crystal  space group  method  result
CaI2  Fd-3m  r2SCAN+rVV10  unit-cell volume (48 atoms) 1963 Å³
Hf3Ti2In  Cmmm, #65  LDA  unit-cell volume (12 atoms) 228.1 Å³; volume per atom 19.01 Å³
In3Al2P3Sb2  R3m, #160  PBEsol  unit-cell volume (hexagonal axes) 803.0 Å³; number of formula units Z 3
GdNi2Ir3  P6/mmm, #191  r2SCAN  unit-cell volume 94.14 Å³; number of atoms in the cell 6
rhodium aluminide  P213, #198  r2SCAN  unit-cell volume (8 atoms) 109.8 Å³
InB2Al2P5  C2221, #20  PBEsol  unit-cell volume 694.5 Å³; number of formula units Z 4
RhNiCuAl3  Amm2, #38  PET-OMat-S (machine-learned potential)  unit-cell volume 155.6 Å³; number of formula units Z 2
Y2MgO4  Pnma, #62  r2SCAN  unit-cell volume (Z = 4) 336.8 Å³; volume per atom 12.03 Å³